Within r2SCAN + spin-orbit coupling, electrons in the conduction band of RhYTe in F$\bar{4}$3m, No. 216 (remark: The undoped crystal's own electrons and holes change the coefficient by 10 μV/K or more up to 10¹⁸ per cm³ at 600 K and up to 10¹⁹ at 900 K, and the second set's often at heavier doping and lower temperature too. Those values hang on the gap, and on giving electrons and holes the same relaxation time. r2SCAN usually makes a gap too narrow. HSE06 gives these bands a gap of 0.79 eV) is found to have a thermopower at 900 K for a doping level of 1e+18 cm⁻³ of -114 μV/K, a thermopower at 900 K for a doping level of 1e+19 cm⁻³ of -417 μV/K, a thermopower at 900 K for a doping level of 1e+20 cm⁻³ of -280 μV/K and a thermopower at 900 K for a doping level of 1e+21 cm⁻³ of -135 μV/K.
Within HSE, FeCuO$_3$ in R$\bar{3}$, No. 148 is found to have a computed energy gap of 1.73 eV.
GeSb$_2$SeTe$_3$ in Pm, No. 6 was studied in LDA, where its computed smallest direct gap equals 0.319 eV.
Within r2SCAN+rVV10 with HSE06 band edges, Al on Zn's site in Cd4ZnSe5 in R3m is found to have an E(+/0) - E$_{VBM}$ of 1.55 eV and a donor ionization energy (+/0) of 0.02 eV.
Within r2SCAN+rVV10, SnLa$_2$O$_4$ in P2$_1$, No. 4 is found to have a mass per unit volume of 6.27 g/cm3, a formation energy with respect to competing phases of 96 meV per atom and a cohesive energy (E$_{coh}$) of 6.37 eV atom⁻¹.
C$_{15}$H$_{18}$INO in P$\bar{1}$, No. 2 was studied in r2SCAN+rVV10, where its E_above_hull equals 158 meV per atom, its cohesive energy (E$_{coh}$) equals 4.75 eV atom⁻¹, its mass per unit volume equals 1.79 g/cm3 and its formation energy with SOC equals -0.121 eV atom⁻¹.
Within HSE, CdPt$_5$Si in P4/mmm, No. 123 (remark: without LO-TO splitting) is found to have a highest-frequency Γ mode without LO–TO splitting of 368 cm-1.
Within r²SCAN, NbCaO$_2$N in Pmc2$_1$, No. 26 is found to have a max. EO coefficient r$_{ij}$ of 35.3 pm/V, a (n³r)_max of 648 pm/V and a maximum n³r/ε with ε along the applied field of 17.1 pm/V.
Zn$_5$Ir$_7$B$_3$ in Pmma, No. 51 was studied in r²SCAN, where its 5d-projected electron count per Ir site in the occupied bands equals 8.2, its centre of gravity of the occupied Ir 5d states with respect to the Fermi energy equals -3.23 eV, its 3d-projected electron count per Zn site in the occupied bands equals 10, its centre of gravity of the occupied Zn 3d states with respect to the Fermi energy equals -7.31 eV, its 2p-projected electron count per B site in the occupied bands equals 2.6 and its centre of gravity of the occupied B 2p states with respect to the Fermi energy equals -5.43 eV.
A substitutionally disordered alloy of Sc$_{0.125}$Gd$_{0.875}$AlO$_3$ in Pnma, No. 62 was studied in r²SCAN, where its mean abs. μ$_{spin}$ in Gd spheres equals 6.86 Bohr magnetons.
Within r²SCAN, 86.9In$_2$O$_3$·13.1ZnO glass (remark: a learned potential made the glass) is found to have a total dielectric constant (electronic + ionic) of 15.518.
Within HSE, Sn$_3$Pt$_2$IrRu$_3$Ti$_3$ in Imm2, No. 44 (+2.25% [100] uniaxial strain, lateral dimensions fixed) (remark: doubtful: the average over energy may be far from the value at the Fermi level itself, and can even change the other way) is found to have a DOS near E$_F$ (about ±0.4 eV) of 0.230 states/eV per atom.
$\mathrm{Zr_{Nd}}$ in NdBa$_2$SbO$_6$ in R$\bar{3}$, No. 148 was studied in DD-RSH-CAM (remark: 4f levels left out), where its E(+/-) - E$_{VBM}$ equals 5.34 eV, its E$_{CBM}$ - E(+/-) equals 1.80 eV, its E(-/3-) - E$_{VBM}$ equals 5.40 eV and its E$_{CBM}$ - E(-/3-) equals 1.74 eV.
ordered KI$_{0.5}$Br$_{0.5}$ in R$\bar{3}$m, No. 166 was studied in r2SCAN+rVV10, where its nearest-neighbour K–Br distance equals 3.31 Å and its nearest-neighbour K–I distance equals 3.47 Å.
Within r2SCAN+rVV10, 70.7HfO$_2$·20.7TiO$_2$·8.7La$_2$O$_3$ glass (remark: a learned potential made the glass) is found to have a harmonic c$_V$ at 100 K of 0.134 J/(g K), a harmonic c$_V$ at 150 K of 0.198 J/(g K), a harmonic c$_V$ at 200 K of 0.248 J/(g K), a harmonic c$_V$ at 250 K of 0.285 J/(g K), a harmonic c$_V$ at room temperature of 0.313 J/(g K) and a harmonic c$_V$ at 400 K of 0.347 J/(g K).
Ba2HfTiO6 in P4mm was studied in r²SCAN, where its average on-site force constant of Ba equals 115 N/m, its average on-site force constant of Hf equals 354 N/m, its average on-site force constant of Ti equals 348 N/m and its average on-site force constant of O equals 168 N/m.
Within r²SCAN, Ta2Ge in I4/mcm is found to have an ε$_2$^inter(3 eV) of 17 and an ε$_2$^inter(5 eV) of 10.
Within HSE, MoSnS$_4$ in Cm, No. 8 (remark: doubtful: it includes the strain energy of another functional's geometry) is found to have a formation energy of -0.29 eV atom⁻¹.
Within PBEsol+D3, CaClI in C2/m is found to have a cell volume per atom of 32.1 Å³/atom.
Within r2SCAN shifted to the HSE06 gap + spin-orbit coupling, SrTlLiBr$_4$ in P2$_1$/m, No. 11 is found to have a static index of refraction (electronic only) of 1.91, a high-frequency relative permittivity of 3.65, a refractive index n (λ = 589 nm) of 1.97, a birefringence in the long-wavelength limit of 0.070, a birefringence Δn at 589 nm of 0.077 and an Abbe number of 23.
HfCu$_2$P$_2$ in P$\bar{3}$m1, No. 164 was studied in GGA-PBEsol (remark: without LO-TO splitting), where its highest-frequency Γ mode without LO–TO splitting equals 357 cm-1.
Ni$_6$GeAs in P4/mmm, No. 123 was studied in r²SCAN, where its 4s-projected electron count per As site in the occupied bands equals 1.7, its centre of gravity of the occupied As 4s states with respect to the Fermi energy equals -12.86 eV, its 4p-projected electron count per As site in the occupied bands equals 3.7 and its centre of gravity of the occupied As 4p states with respect to the Fermi energy equals -5.96 eV.
Within r2SCAN+U, SrCrCmZrO$_6$ in R3m, No. 160 is found to have a magnitude of the Cr spin magnetic moment with spin-orbit coupling of 2.36 Bohr magnetons and a size of the spin moment μ$_S$ per curium atom with spin-orbit interaction included of 6.26 Bohr magnetons.
Within r2SCAN+U+rVV10, NiLiRb$_2$Cl$_6$ in P$\bar{3}$m1, No. 164 is found to have a magnetic moment of 0.10 μ_B/atom.
Electrons in the conduction band of AgRb$_2$AsS$_4$ in P$\bar{1}$, No. 2 was studied in HSE06 + spin-orbit coupling, where its maximum PF/τ at room temperature with a Seebeck coefficient of at least 100 μV/K in magnitude equals 3.3 ×10¹⁰ W/(m K² s).
Within r2SCAN+rVV10, a (100)-oriented beta-TeO$_2$ surface (a half-occupied layer of Te termination above a half-occupied layer of O, a half-occupied layer of O, a half-occupied layer of O, a half-occupied layer of O, a half-occupied layer of Te and Te, from the bulk band edges) is found to have a CBM depth below vacuum of 2.90 eV.
Within r²SCAN, Ga$_5$Pd$_2$La$_4$ in P2/m, No. 10 is found to have a cell volume per atom of 24.1 Å³/atom.
Ge$_{19}$Te$_{12}$Se$_{47}$S$_{22}$ glass was studied in r2SCAN+rVV10 (remark: a learned potential made the glass; this method failed its lab check; its conductivities tend to be low), where its thermal conductivity at 100 K from Allen-Feldman theory equals 0.113 W/m·K, its thermal conductivity at 150 K from Allen-Feldman theory equals 0.119 W/m·K, its thermal conductivity at 200 K from Allen-Feldman theory equals 0.122 W/m·K, its thermal conductivity at 250 K from Allen-Feldman theory equals 0.123 W/m·K, its thermal conductivity at 400 K from Allen-Feldman theory equals 0.125 W/m·K and its thermal conductivity at 500 K from Allen-Feldman theory equals 0.125 W/m·K.
Within r2SCAN+rVV10, Bi$_2$La$_4$PTe in P2/m, No. 10 is found to have a computed E$_g$ (with SOC) of 0.00 eV.
Within r²SCAN, SnRhV$_6$ in Pm$\bar{3}$, No. 200 is found to have a magnitude of the V spin magnetic moment with spin-orbit coupling of 0.49 Bohr magnetons.
Al$_3$Pd$_2$Rh in P4/mmm, No. 123 was studied in r²SCAN, where its bulk modulus B equals 184 GPa.
Within r²SCAN, PtScSi$_3$ in Cmmm, No. 65 is found to have a DOS at E$_F$ of 0.24 per eV per atom.